First-principles data

With DFT-LDA, we obtain for CrFePt6 [P4/mmm] (1 + 1 superlattice) a volume per atom of 14 Å³ per atom.

Calculations on monoclinic Br$_{5}$KPb$_{2}$ with r2SCAN+rVV10 yield an electric field gradient V$_{zz}$ at K of 0.80 ×10²¹ V/m², an electric field gradient asymmetry η at the potassium nucleus of 0.41, a size of the K NMR quadrupolar coupling C$_{Q}$ of 1.16 MHz and a max. NQR freq. (K) of 0.598 MHz.

Calculations on Co$_{2}$NZr$_{4}$ [Fd$\bar{3}$m, no. 227] with r2SCAN meta-GGA yield a bulk modulus B$_{0}$ of 153 GPa.

Calculations on the I$\bar{4}$2m Zr$_{3}$GeO$_{8}$(101)/P6$_{3}$/mmc MoTe$_{2}$(0001) interface with r2SCAN+rVV10 yield a work of separation W$_{sep}$ of 0.493 J/m2, a shortest interfacial contact distance of 3.03 Å and an interface dipole of 0.192 eV.

With r2SCAN meta-GGA, we obtain for Al$_{4}$Co$_{5}$Ti [P4/mmm, no. 123] a ΔE$_{f}$ of -0.5 eV per atom.

Calculations on Au$_{2}$MgPt [P4/mmm, no. 123] with r2SCAN meta-GGA yield a shortest Au–Au distance of 2.84 Å and a nearest-neighbour bond length d(Mg–Pt) of 2.84 Å.

With r2SCAN meta-GGA, we obtain for CuSe$_{3}$SnY [P2$_{1}$/m, no. 11] a root mean square displacement (RMSD) of Y along the crystallographic a axis at 298 K of 0.101 Å, an rms displacement u$_{rms}$ of Y along [010] at T = 298 K of 0.106 Å, a root mean square displacement (RMSD) of Cu along the crystallographic a axis at 298 K of 0.158 Å, an rms displacement u$_{rms}$ of Cu along [010] at T = 298 K of 0.130 Å and an rms vibrational amplitude of copper in the c direction at 298 K of 0.141 Å.

Calculations on Al$_{10}$Co$_{2}$Sc [Cmcm, no. 63] with r2SCAN meta-GGA yield a wavelength at the reflectance minimum of 480 nm and a dip reflectance of 59 %.